Computed values

Formula	Symmetry	Method	Unit-cell volume [Å³]	Number of atoms in the cell	Volume per atom [Å³]
monoclinic Ni5V2O10	C2/m	r²SCAN+rVV10	330.8	34	9.730